Calculated properties

Compound & Symmetry & Method & Unit cell volume [Å³] & Number of atoms in the cell & Volume per atom [Å³] \\
\hline
Co15Al4 & P4/mmm & EAM (force field) & 200.4 & 19 & 10.55 \\